Simulation summary

Calculations on Sc2MoTc3 (P63/mmc) with DFT-LDA yield a density of 8.12 g/cm3, an energy relative to competing phases of -7 meV/atom and a total DOS at the Fermi energy of 0.80 per eV per atom.
With r2SCAN+rVV10, we obtain for monoclinic CsPa$_{3}$O$_{2}$N$_{4}$ (P2$_{1}$/c, No. 14) a density of 9.57 g/cm3, an energy relative to competing phases of 19 meV/atom and an atomisation energy per atom of 7.00 eV per atom.